Calculated properties

Mg2Ge [Pnma] by LDA (remark: doubtful: it includes the strain energy of another functional's geometry) => E − E(Fm-3m) 54.17 meV atom⁻¹